Experimentally, BN (h-BN, P63/mmc) has a defect level below the conduction band of 1.2 eV (film, for Si, donor, approximate, measured above 700 K, temperature-dependent resistivity). Experimentally, BN (hexagonal, P63/mmc) has a defect level below the conduction band of 1.2 eV (film, for Si, donor, measured above 700 K, temperature-dependent resistivity).
Q: What does r2SCAN+rVV10 with HSE06 band edges give for Si at the B position (Si_B) in h-BN (remark: The perfect crystal gains by a distortion that a defect or a carrier set off in another calculation, so it is probably unstable at 0 K, and these numbers are for the undistorted form)?
A: The ε(+/0) − Ev is 2.47 eV, the Ec − ε(+/0) is 2.40 eV, the ε(0/-) − Ev is 3.18 eV and the Ec − ε(0/-) is 1.69 eV.

Q: What does r2SCAN give for TbAl (#57) (remark: metallic, and in good metals electrons carry most of the heat)?
A: The B/G is 1.44, the longitudinal sound velocity is 4.45 km/s, the transverse acoustic velocity is 2.68 km/s, the average sound velocity is 2.96 km/s, the Debye characteristic temperature is 308 K and the minimum lattice thermal conductivity κ_min is 0.67 W/(m·K).

Task: estimate the r2SCAN result for Zr2Pt2AlSb (#122).
Answer: powder SHG coefficient 35.9 pm/V, d_max for E(2ω) ∥ E(ω) 49.0 pm/V and Miller's delta 0.011 pm/V

Task: estimate the r2SCAN+D3(BJ)-ATM result for CsPdBr3 (#12) (+4.5% biaxial strain in the (100) plane, other dimensions held).
Answer: energy difference ΔE with respect to the unstrained lattice 9.685 meV atom⁻¹ and average in-plane normal stress (+ tensile, − compressive) 0.828 GPa